DFT results

With r2SCAN, we obtain for a (11-23)-oriented surface of Sr<sub>3</sub>GeN<sub>3</sub> (space group R-3) a surface energy per unit area of 0.9 J/m^2.
Calculations on a (0001)-oriented surface of K-Hg compound K<sub>2</sub>Hg<sub>7</sub> (space group P-3m1) (top layer half a layer of Hg, then K) with r2SCAN yield a surface energy per unit area of 0.2 J/m^2.
With r2SCAN, we obtain for a (01-12)-oriented surface of C<sub>6</sub>H<sub>12</sub>PN<sub>3</sub> (space group R3m) a surface energy per unit area of 0.1 J/m^2.
With HSE06, we obtain for a (010)-oriented surface of BaMgO<sub>2</sub> (barium magnesium oxide) (space group Pnma) (thickness t = 8.7 Å) (remark: doubtful: it includes the strain energy of another functional's geometry) a surface energy per unit area of 1.2 J/m^2.
Calculations on a (11-22)-oriented surface of Hf-Cu-Sn compound Hf<sub>5</sub>CuSn<sub>3</sub> (space group P6<sub>3</sub>/mcm) with PBEsol yield a surface energy per unit area of 1.7 J/m^2.
With r2SCAN, we obtain for a (112)-oriented surface of HgCuAgGeTe<sub>4</sub> (space group I-4) a surface energy per unit area of 0.3 J/m^2.
With r2SCAN, we obtain for a (211)-oriented surface of Hf<sub>2</sub>Ta<sub>2</sub>O<sub>9</sub> (hafnium tantalum oxide) (space group Ima2) a surface energy per unit area of 1.5 J/m^2.
With r2SCAN, we obtain for a (10-12)-oriented surface of Mo<sub>2</sub>GeAs (space group P-6m2) a surface energy per unit area of 1.9 J/m^2.
Calculations on a (20-21)-oriented surface of Re-Os compound Re<sub>2</sub>Os (space group P6<sub>3</sub>/mmc) with r2SCAN+rVV10 yield a surface energy per unit area of 3.6 J/m^2.
Calculations on the (111) surface of V2Fe3RuBeSi (space group Pmm2) (no spin) with r2SCAN yield a surface energy per unit area of 3.4 J/m^2.
Calculations on a (101)-oriented surface of SrTb<sub>2</sub>Se<sub>4</sub> (strontium terbium selenide) (space group Pnma) with r2SCAN yield a surface energy per unit area of 0.7 J/m^2.
With r2SCAN+U, we obtain for a (100)-oriented surface of orthorhombic perovskite ScNdO<sub>3</sub> a surface energy per unit area of 1.4 J/m^2.
Calculations on a (110)-oriented surface of Rh-Ni-Al compound RhNi<sub>4</sub>Al<sub>5</sub> (space group P4/mmm) (thickness t = 8.2 Å) with PBEsol yield a surface energy per unit area of 1.8 J/m^2.
Calculations on a (001)-oriented surface of Mn-Ni compound Mn<sub>2</sub>Ni (space group Pnma) with r2SCAN yield a surface energy per unit area of 2.0 J/m^2.
Calculations on the (011) surface of CrB-type HfAl (space group Cmcm) with r2SCAN yield a surface energy per unit area of 2.0 J/m^2.
Calculations on the (100) surface of Heusler Co2MnSi (space group Fm-3m) with r2SCAN yield a surface energy per unit area of 2.6 J/m^2.